ZnPt9Sc2 (space group P4/mmm) by DFT-r2SCAN => Sc 3d orbital occupancy per atom 1.9, DOS-weighted average of E − EF over occupied Sc 3d states -3.11 eV, Pt 5d orbital occupancy per atom 9.0, DOS-weighted average of E − EF over occupied Pt 5d states -3.38 eV, Zn 3d orbital occupancy per atom 10, DOS-weighted average of E − EF over occupied Zn 3d states -7.06 eV
Al3Cu3ZrSc2 (space group Amm2) by DFT-r2SCAN => Al 3p orbital occupancy per atom 2.7, DOS-weighted average of E − EF over occupied Al 3p states -2.82 eV
Ga4ZnAs4S (space group R3m) by DFT-r2SCAN => Zn 3d orbital occupancy per atom 10, occupied Zn 3d band centre relative to the VBM -7.28 eV, Ga 4s orbital occupancy per atom 1.0, occupied Ga 4s band centre relative to the VBM -7.18 eV, Ga 4p orbital occupancy per atom 1.8, As 4s orbital occupancy per atom 1.4
Zn4Nb (space group Imma) by DFT-r2SCAN => Nb 4d orbital occupancy per atom 5.3, DOS-weighted average of E − EF over occupied Nb 4d states -2.09 eV, Zn 3d orbital occupancy per atom 10, DOS-weighted average of E − EF over occupied Zn 3d states -7.64 eV
Al3Y2Si (space group Pmm2) by DFT-r2SCAN => Y 4d orbital occupancy per atom 2.2, DOS-weighted average of E − EF over occupied Y 4d states -2.07 eV, Al 3p orbital occupancy per atom 2.3, DOS-weighted average of E − EF over occupied Al 3p states -2.94 eV, Si 3p orbital occupancy per atom 3.1, DOS-weighted average of E − EF over occupied Si 3p states -3.28 eV
MnCoCs2S4 (space group Fddd) by r2SCAN+rVV10 => Cs 5p orbital occupancy per atom 6.0, occupied Cs 5p band centre relative to the VBM -8.56 eV, Co 3d orbital occupancy per atom 7.3, occupied Co 3d band centre relative to the VBM -3.88 eV, Mn 3d orbital occupancy per atom 5.4, occupied Mn 3d band centre relative to the VBM -3.15 eV
TiPb3O6 (space group Cmc21) by DFT-r2SCAN => O 2p orbital occupancy per atom 4.9, occupied O 2p band centre relative to the VBM -2.38 eV
Mn2Pd6B (space group P4/mmm) by DFT-r2SCAN => Mn 3d orbital occupancy per atom 5.4, DOS-weighted average of E − EF over occupied Mn 3d states -3.17 eV, Pd 4d orbital occupancy per atom 9.3, DOS-weighted average of E − EF over occupied Pd 4d states -3.04 eV, B 2p orbital occupancy per atom 2.4, DOS-weighted average of E − EF over occupied B 2p states -5.16 eV
C5H7FO4 (space group P21/c) by r2SCAN+rVV10 => C 2p orbital occupancy per atom 2.4, occupied C 2p band centre relative to the VBM -4.76 eV, H 1s orbital occupancy per atom 0.7, occupied H 1s band centre relative to the VBM -4.48 eV, O 2p orbital occupancy per atom 4.4, occupied O 2p band centre relative to the VBM -3.04 eV
LaAgGa5 (space group P4/mmm) by DFT-r2SCAN => Ga 4s orbital occupancy per atom 1.2, DOS-weighted average of E − EF over occupied Ga 4s states -5.97 eV, Ga 4p orbital occupancy per atom 1.9, DOS-weighted average of E − EF over occupied Ga 4p states -3.15 eV
Mg6Rh5Bi (space group Immm) by DFT-r2SCAN => Rh 4d orbital occupancy per atom 8.9, DOS-weighted average of E − EF over occupied Rh 4d states -2.04 eV, Bi 6s orbital occupancy per atom 1.8, DOS-weighted average of E − EF over occupied Bi 6s states -11.86 eV, Bi 6p orbital occupancy per atom 4.0, DOS-weighted average of E − EF over occupied Bi 6p states -4.02 eV
PtHI (space group Ama2) by r2SCAN+rVV10 => Pt 5d orbital occupancy per atom 8.9, occupied Pt 5d band centre relative to the VBM -2.48 eV, H 1s orbital occupancy per atom 1.0, occupied H 1s band centre relative to the VBM -6.15 eV, I 5p orbital occupancy per atom 5.1, occupied I 5p band centre relative to the VBM -2.71 eV
IrNiYLa (space group Amm2) by DFT-r2SCAN => La 5d orbital occupancy per atom 2.3, DOS-weighted average of E − EF over occupied La 5d states -2.36 eV, La 4f orbital occupancy per atom 0.2, DOS-weighted average of E − EF over occupied La 4f states -1.75 eV, Y 4d orbital occupancy per atom 1.9, DOS-weighted average of E − EF over occupied Y 4d states -2.42 eV
AlHgF5 (space group Immm) by DFT-r2SCAN => Hg 5d orbital occupancy per atom 9.9, occupied Hg 5d band centre relative to the VBM -3.22 eV, Al 3p orbital occupancy per atom 0.5, occupied Al 3p band centre relative to the VBM -3.68 eV, F 2p orbital occupancy per atom 5.7, occupied F 2p band centre relative to the VBM -2.36 eV
Sc4Ag3In (space group R-3m) by DFT-r2SCAN => Sc 3d orbital occupancy per atom 1.8, DOS-weighted average of E − EF over occupied Sc 3d states -1.72 eV, Ag 4d orbital occupancy per atom 9.7, DOS-weighted average of E − EF over occupied Ag 4d states -5.30 eV, In 5s orbital occupancy per atom 1.3, DOS-weighted average of E − EF over occupied In 5s states -6.02 eV
Ir2TaHf (space group P4/mmm) by DFT-r2SCAN => Hf 5d orbital occupancy per atom 3.0, DOS-weighted average of E − EF over occupied Hf 5d states -3.15 eV, Ta 5d orbital occupancy per atom 3.9, DOS-weighted average of E − EF over occupied Ta 5d states -3.22 eV, Ir 5d orbital occupancy per atom 7.9, DOS-weighted average of E − EF over occupied Ir 5d states -3.51 eV
ZrNiSn (space group P63mc) by DFT-r2SCAN => Zr 4d orbital occupancy per atom 3.1, DOS-weighted average of E − EF over occupied Zr 4d states -2.52 eV, Ni 3d orbital occupancy per atom 8.9, DOS-weighted average of E − EF over occupied Ni 3d states -2.30 eV, Sn 5s orbital occupancy per atom 1.3, DOS-weighted average of E − EF over occupied Sn 5s states -8.39 eV
perovskite CrLuO3 by r2SCAN+U => Lu 5d orbital occupancy per atom 1.2, occupied Lu 5d band centre relative to the VBM -3.90 eV, Lu 4f orbital occupancy per atom 14, occupied Lu 4f band centre relative to the VBM -2.76 eV, Cr 3d orbital occupancy per atom 4.1, occupied Cr 3d band centre relative to the VBM -2.28 eV
Rh3Al16 (space group Ccce) by DFT-r2SCAN => Rh 4d orbital occupancy per atom 8.5, DOS-weighted average of E − EF over occupied Rh 4d states -3.85 eV, Al 3p orbital occupancy per atom 2.1, DOS-weighted average of E − EF over occupied Al 3p states -4.01 eV
IrBi2LiO6 (space group P21/c) by DFT-r2SCAN => Bi 6s orbital occupancy per atom 1.8, occupied Bi 6s band centre relative to the VBM -9.01 eV, Bi 6p orbital occupancy per atom 1.3, occupied Bi 6p band centre relative to the VBM -4.38 eV, Ir 5d orbital occupancy per atom 6.4, occupied Ir 5d band centre relative to the VBM -4.13 eV
La2Ni4Sb3P (space group P-4m2) by DFT-r2SCAN => Sb 5s orbital occupancy per atom 1.5, DOS-weighted average of E − EF over occupied Sb 5s states -10.12 eV, Sb 5p orbital occupancy per atom 3.5, DOS-weighted average of E − EF over occupied Sb 5p states -3.71 eV, P 3p orbital occupancy per atom 3.6, DOS-weighted average of E − EF over occupied P 3p states -3.97 eV
Rh6Ti5Zr (space group Cmmm) by DFT-r2SCAN => Zr 4d orbital occupancy per atom 3.0, DOS-weighted average of E − EF over occupied Zr 4d states -2.76 eV, Ti 3d orbital occupancy per atom 2.8, DOS-weighted average of E − EF over occupied Ti 3d states -2.53 eV, Rh 4d orbital occupancy per atom 8.3, DOS-weighted average of E − EF over occupied Rh 4d states -3.34 eV
Pd2AgLiF6 (space group R3) by DFT-r2SCAN => Ag 4d orbital occupancy per atom 9.9, occupied Ag 4d band centre relative to the VBM -0.83 eV, Pd 4d orbital occupancy per atom 8.3, occupied Pd 4d band centre relative to the VBM -1.69 eV, F 2p orbital occupancy per atom 5.7, occupied F 2p band centre relative to the VBM -4.00 eV
C10H12MnO4P (space group P-1) by r2SCAN+rVV10 => P 3p orbital occupancy per atom 3.2, occupied P 3p band centre relative to the VBM -2.90 eV, O 2p orbital occupancy per atom 4.4, occupied O 2p band centre relative to the VBM -6.19 eV
CaRh2GaGe (space group I4mm) by DFT-r2SCAN => Ge 4s orbital occupancy per atom 1.4, DOS-weighted average of E − EF over occupied Ge 4s states -9.22 eV, Ge 4p orbital occupancy per atom 2.9, DOS-weighted average of E − EF over occupied Ge 4p states -3.46 eV
IrAlLi4O6 (space group C2) by DFT-r2SCAN => Al 3p orbital occupancy per atom 0.6, DOS-weighted average of E − EF over occupied Al 3p states -5.45 eV, Ir 5d orbital occupancy per atom 6.4, DOS-weighted average of E − EF over occupied Ir 5d states -4.64 eV, O 2p orbital occupancy per atom 5.1, DOS-weighted average of E − EF over occupied O 2p states -3.93 eV
UAgCsTe3 (space group Cmcm) by r2SCAN+rVV10 => Cs 5p orbital occupancy per atom 6.0, occupied Cs 5p band centre relative to the VBM -8.48 eV, Ag 4d orbital occupancy per atom 9.8, occupied Ag 4d band centre relative to the VBM -4.14 eV, U 6d orbital occupancy per atom 2.5, U 5f orbital occupancy per atom 3.0
Y2Ge2O7 (space group P-1) by DFT-r2SCAN => Y 4d orbital occupancy per atom 1.1, occupied Y 4d band centre relative to the VBM -2.78 eV, Ge 4s orbital occupancy per atom 0.5, occupied Ge 4s band centre relative to the VBM -6.86 eV, Ge 4p orbital occupancy per atom 1.0, occupied Ge 4p band centre relative to the VBM -3.95 eV
C5H5BF3NO (space group P-1) by r2SCAN+rVV10 => O 2p orbital occupancy per atom 4.6, occupied O 2p band centre relative to the VBM -5.03 eV, N 2p orbital occupancy per atom 3.6, occupied N 2p band centre relative to the VBM -6.04 eV, F 2p orbital occupancy per atom 5.6, occupied F 2p band centre relative to the VBM -4.48 eV
Ir3HfB4 (space group P63/m) by DFT-r2SCAN => Hf 5d orbital occupancy per atom 3.0, DOS-weighted average of E − EF over occupied Hf 5d states -4.84 eV, Ir 5d orbital occupancy per atom 7.7, DOS-weighted average of E − EF over occupied Ir 5d states -4.66 eV, B 2p orbital occupancy per atom 2.5, DOS-weighted average of E − EF over occupied B 2p states -5.89 eV
Hg2TeO5 (space group Pna21) by DFT-r2SCAN => Hg 5d orbital occupancy per atom 9.8, occupied Hg 5d band centre relative to the VBM -4.94 eV, Te 5s orbital occupancy per atom 0.7, occupied Te 5s band centre relative to the VBM -9.85 eV, Te 5p orbital occupancy per atom 1.3, occupied Te 5p band centre relative to the VBM -5.55 eV
LiTiO5As (space group Pnma) by DFT-r2SCAN => O 2p orbital occupancy per atom 5.0, occupied O 2p band centre relative to the VBM -2.26 eV